DFT (LDA) gives Ag2Se (space group Pn-3m) a conventional cell volume of 168.1 Å³ and a number of formula units Z of 2. DFT-r2SCAN gives CaGeO3 wollastonite (space group P-1) a cell volume of 435.6 Å³ and a number of atoms in the cell of 30.